DFT results

Within hybrid DFT (HSE06), WPd2 [Immm] (+1% (001) biaxial strain) is found to have a lowest q = 0 optical phonon frequency ν_opt (minus sign if imaginary) of 112.9 cm-1.
Within mBEEF, UFeSn [P-62m] (remark: doubtful: it includes the strain energy of another functional's geometry) is found to have a formation energy from the elements of 0.1 eV atom⁻¹.